First-principles data

In₈N₃As₅ in No. 25, neutral Va(In) defect (site 5 of 5), 32-atom cell
functional: r²SCAN
maximum atomic displacement in the host lattice: 0.750 Å